AgInTeSe (I2₁2₁2₁) | r2SCAN+rVV10 | isochoric heat capacity (50 K) 49.6 J/(mol K) | isochoric heat capacity (100 K) 78.0 J/(mol K) | isochoric heat capacity (200 K) 93.2 J/(mol K) | isochoric heat capacity (298 K) 96.8 J/(mol K) | isochoric heat capacity (600 K) 99.2 J/(mol K) | isochoric heat capacity (1000 K) 99.6 J/(mol K)
Am₂(CN₂)₃ (C2/m) | DFT (r2SCAN) | energy above hull 0.0 meV/atom | cohesive energy 5.77 eV/atom | states at Fermi level 0.11 per eV per atom | unenhanced Sommerfeld coefficient 3.0 mJ/(mol K²) | density 6.62 g/cm³ | formation energy with spin-orbit coupling -0.691 eV/atom
NiAuSn₄ (P4/mmm) | PBEsol+DMFT | electronic heat capacity coefficient γ 6.120 mJ/(mol K²)
YCu (Pm3̄m) | PET-OMAD-S (machine-learned potential) | mean linear thermal expansion coefficient at 300 K 14.16 10⁻⁶/K | mean Grüneisen parameter at 300 K 1.528 | heat capacity at constant pressure at 300 K 49.58 J/(mol K) | entropy at 298.15 K 85.12 J/(mol K)
Pt₉CuAl₂ (P4/mmm) | DFT (r2SCAN) | energy above hull 27 meV/atom | cohesive energy 5.69 eV/atom | states at Fermi level 0.87 per eV per atom | unenhanced Sommerfeld coefficient 24.6 mJ/(mol K²) | density 17.72 g/cm³ | formation energy with spin-orbit coupling -0.485 eV/atom
body-centered cubic V | DFT (r2SCAN) | isochoric heat capacity (50 K) 5.1 J/(mol K) | isochoric heat capacity (100 K) 14.7 J/(mol K) | isochoric heat capacity (200 K) 21.6 J/(mol K) | isochoric heat capacity (298 K) 23.3 J/(mol K) | isochoric heat capacity (600 K) 24.5 J/(mol K) | isochoric heat capacity (1000 K) 24.8 J/(mol K) [measured: heat capacity = 25 J/(mol K) (bcc)]
LaScPt₂Zn₂ (P3̄m1) | DFT (r2SCAN) | energy above hull 35 meV/atom | cohesive energy 4.67 eV/atom | states at Fermi level 0.84 per eV per atom | unenhanced Sommerfeld coefficient 11.82 mJ/(mol K²) | density 9.91 g/cm³ | formation energy with spin-orbit coupling -0.946 eV/atom
Ni₄Ag (R3̄m) | PBEsol+DMFT | electronic heat capacity coefficient γ 114.35 mJ/(mol K²)
NbBSe (R-3m) | PBEsol+DMFT | electronic heat capacity coefficient γ 1.761 mJ/(mol K²)
Fe₂RhSe₄ (C2/m) | r2SCAN+rVV10 | energy above hull 99 meV/atom | cohesive energy 4.13 eV/atom | states at Fermi level 0.42 per eV per atom | unenhanced Sommerfeld coefficient 6.93 mJ/(mol K²) | density 6.48 g/cm³
Zr2Ta3Mo (R-3m) | DFT (r2SCAN) | energy above hull 45 meV/atom | cohesive energy 6.85 eV/atom | states at Fermi level 1.25 per eV per atom | unenhanced Sommerfeld coefficient 17.70 mJ/(mol K²) | density 11.53 g/cm³ | formation energy with spin-orbit coupling -0.044 eV/atom
CaFeRhP₂ (I4̄m2) | PBEsol+DMFT | electronic heat capacity coefficient γ 10.555 mJ/(mol K²)